Y2In3Sn (space group #25) by r²SCAN => G-modulus 18.5 GPa, elastic modulus (E) 50.5 GPa, Poisson ratio 0.36, calculated density 6.96 g/cm³, hydrostatic bulk modulus 61.7 GPa, universal elastic anisotropy index 6.9
AlMoO4 (311) (space group #65), terminated by O over O and AlMo, from the bulk band edges by r2SCAN+U => conduction band minimum below the vacuum level 5.75 eV
P-6m2 TaN(10-11) on P21/m Y2S3(10-1) by r2SCAN+rVV10 => minimum interfacial distance 2.37 angstrom, interface dipole (ID) 1.19 eV
Au2Pb (space group Fd-3m) by r²SCAN => reflectance trough wavelength 580 nm, reflectivity at the dip 55 %